Computed values

formula & symmetry & case & functional & remark & result \\
\hline
CoCu7 & Fmmm & - & DFT-PBEsol & - & magnetic moment 0.00 μB/atom \\
half-Heusler TaFeSb & F-43m & - & r2SCAN with spin–orbit coupling & The undoped crystal's own electrons and holes change the coefficient by 10 μV/K or more up to 10¹⁸ per cm³ at 900 K, and the second set's often at heavier doping and lower temperature too. Those values hang on the gap, and on giving electrons and holes the same relaxation time. HSE06 gives these bands a gap of 1.57 eV & undoped conductivity over relaxation time (600 K) 0.00058 ×10¹⁸ per Ω m s; undoped conductivity over relaxation time (900 K) 0.030 ×10¹⁸ per Ω m s \\
rhombohedral In1 S6 Sc3 & No. 146 & - & a photovoltaic cell's simulation (drift-diffusion, with HSE06's gap and AMSET on r2SCAN's bands) & - & cell efficiency under the lamp 0.97 %; fill factor under the lamp 80 %; short-circuit current per watt under the lamp 10 mA/W; open-circuit voltage under the lamp 1.19 V \\
Cs3Hg2F9 & P-3m1 & - & DFT (r2SCAN) & - & bulk modulus 23 GPa \\
Zr2Cu2Zn & P4/mbm & neutral Zn vacancy, 30-atom cell & DFT (r2SCAN) & - & mean outward shift of the defect site's first shell of neighbours 0.039 Å; largest shift of a host atom 0.134 Å \\
tetragonal Ni1 Ru4 Y5 & No. 123 & - & DFT (r2SCAN) & - & shear modulus 49.1 GPa; Young's modulus 129 GPa; Poisson ratio 0.31; density 7.75 g/cm³; hydrostatic bulk modulus 112 GPa; universal anisotropy index 0.45 \\
KLi2P & R3m & - & PET-OMat-S+D3(BJ) (machine-learned potential) & - & shear modulus (Hill average) 14.13 GPa; Young's modulus (Hill average) 35.56 GPa; elastic constant C11 85.33 GPa; elastic constant C12 7.07 GPa; elastic constant C13 -1.12 GPa; elastic constant C33 50.02 GPa \\
hexagonal Al3 Ba1 La4 Si7 & No. 187 & - & DFT (r2SCAN) & - & volume 23.4 Å³/atom \\
K2NiC25N(PF6)F4 & P1 & - & r2SCAN+rVV10 & - & shear modulus 54 GPa; Young's modulus 132 GPa \\
Th2N2Te & I4/mmm & - & DFT (r2SCAN) & - & rms displacement at 298 K (Th, c) 0.072 Å; rms displacement at 298 K (Th, perpendicular to c) 0.066 Å; rms displacement at 298 K (N, c) 0.090 Å; rms displacement at 298 K (N, perpendicular to c) 0.071 Å; rms displacement at 298 K (Te, c) 0.097 Å; rms displacement at 298 K (Te, perpendicular to c) 0.106 Å \\
triclinic C12H14N2S6 & No. 2 & - & r2SCAN+rVV10 & - & energy above hull 166 meV/atom; cohesive energy 4.53 eV/atom; density 1.67 g/cm³ \\
Y4Ir2Au & R-3m & - & DFT (r2SCAN) & - & states at the Fermi level per eV per atom of its element (Y 4d) 0.54; states at the Fermi level per eV per atom of its element (Ir 5d) 0.18; states at the Fermi level per eV per atom of its element (Au 5d) 0.087 \\